Crystal	Space group	System	observed	Theory	Remark	Calculated band-gap energy [eV]
monoclinic AuCl3 (gold trichloride)	P21/c	ε_biax = +0.75% in the (001) plane	-	revPBE0	-	3.11
tetragonal CoPtNi2	P4/mmm	-	-	HSE06 hybrid DFT	doubtful: it relaxed to a cell whose proportions differ from the given one's by over 8%	0.00
orthorhombic NbIr	Cmmm	-	NbIr (phase not stated): band gap 0 eV (a metal, no gap)	DFT (PBEsol)	-	0.00
rhombohedral AuSnGeAs	R3m	-	-	r²SCAN+rVV10	-	0.00
tetragonal ZrVW	P4/nmm	at the lattice parameters of TiVW	-	r2SCAN meta-GGA	-	0.00
orthorhombic Na2CuSb	Cmcm	-	-	HSE06 hybrid DFT	-	0.98
triclinic K11In(PO4)4	P1	-	-	HSE06 hybrid DFT	-	4.73
triclinic Bi4(BO3)4(O2)	P-1	-	-	HSE06 hybrid DFT	-	2.86